First-principles data

With PBE+U, we obtain for Hf2ZrTiO8 in I-4 a unit-cell volume of 270.3 Å³, a number of formula units Z of 2 and a volume per atom of 11.26 Å³. With MACE-MPA-0 (machine-learned potential), we obtain for the cadmium gallium indium oxide Cd2GaIn3O8 in R-3m a unit-cell volume (hexagonal axes) of 579.1 Å³, a number of formula units Z of 3 and a volume per atom of 13.79 Å³. With r2SCAN+rVV10, we obtain for the cesium bismuth uranium sulfide Cs2Bi2US6 in C2/m a unit-cell volume (22 atoms) of 707.3 Å³ and a volume per atom of 32.15 Å³. With r2SCAN+rVV10, we obtain for YSc5N6 in C2/m a unit-cell volume (24 atoms) of 284.7 Å³. With r2SCAN meta-GGA, we obtain for Sc2W2Si2C in C2/m a unit-cell volume (14 atoms) of 224.4 Å³ and a volume per atom of 16.03 Å³. Calculations on NaPdAl4As2 in R-3m with r2SCAN meta-GGA yield a unit-cell volume (hexagonal axes, Z = 3) of 478.3 Å³ and a volume per atom of 19.93 Å³. With DFT (PBEsol), we obtain for the Zr-Nb-Zn compound Zr4NbZn5 in P4/mmm a unit-cell volume of 173.9 Å³, a number of formula units Z of 1 and a volume per atom of 17.39 Å³. Calculations on the zirconium molybdenum antimonide Zr6MoSb2 in P-62m with r2SCAN meta-GGA yield a unit-cell volume (Z = 1) of 198.3 Å³.